According to DFT-r2SCAN, SrCaNF (R3m) has a frequency of the most intense IR-active phonon of 322 cm⁻¹, a band strength A of the most intense IR absorption of 1909 km/mol, a total IR intensity of 2694 km/mol and an ωLO,max of 542 cm⁻¹. At the DFT-HSE06 level, Ag2GaScS4 (I-4) (remark: doubtful) shows an average electron effective mass of 0.86 m0. At the r2SCAN+rVV10 with HSE06 band edges level, a sulfur-site vacancy in WMo2Se2S4 (P3m1) (1b site (1/3, 2/3, 0.42)) shows a zero-phonon line for hole capture in charge state -1 of 0.90 eV, a lattice relaxation energy for hole capture by the -1 charge state of 0.09 eV, an average vibrational quantum for hole capture by a center of charge -1 of 28 meV, a Huang–Rhys factor (lower bound) for hole capture in the -1 charge state of 3.1, a classical energy barrier for hole capture by multiphonon emission at charge -1 of 1.97 eV and a PL peak position for radiative hole capture by the -1 charge state of 0.82 eV. At the DFT-r2SCAN level, Li3Ce2PuS6 (C2/m) shows an electron DOS mass mde of 11 m0, a Nc at room temperature of 8.7e+20 cm⁻³, an energy separation to the next conduction band of the same spin of 0.03 eV, a separation between Ec↑ and Ec↓ of 0.59 eV, an effective mass (holes) of 38 m0 and a valence band DOS mass of 14 m0. According to DFT-r2SCAN, Nb2NiRh (I4/mmm) has a Nb 4d projected DOS at the Fermi level (states/eV per Nb atom) of 0.91, a Ni 3d projected DOS at the Fermi level (states/eV per Ni atom) of 0.49 and a Rh 4d projected DOS at the Fermi level (states/eV per Rh atom) of 0.54. According to DFT-HSE06, BaTm2ZnO5 (Pnma) (remark: 4f levels left out) has a computed min. direct gap of 4.73 eV. According to r2SCAN+rVV10, C12H12CoN2O6V2 (P-1) has a 11 component of the elastic stiffness tensor in Voigt notation of 21.7 GPa, a 12 component of the elastic stiffness tensor in Voigt notation of 19.5 GPa, a 13 component of the elastic stiffness tensor in Voigt notation of 10.6 GPa, a 22 component of the elastic stiffness tensor in Voigt notation of 47.0 GPa, a 23 component of the elastic stiffness tensor in Voigt notation of 27.5 GPa and a 33 component of the elastic stiffness tensor in Voigt notation of 51.7 GPa. At the r2SCAN+rVV10 level, C28H36N2O4S2 (P-1) shows an average electron effective mass of 3.00 m0.